First-principles data

Compound; Symmetry; Method; Result
tetragonal thallium zinc sulfide Tl2Zn3S4; P-4m2, #115; r2SCAN+rVV10; volume per atom 22.1 Å3/atom
monoclinic cesium cobalt oxide Cs2Co2O5; C2/m, #12; r2SCAN+U; formation energy from the elements -1.24 eV atom⁻¹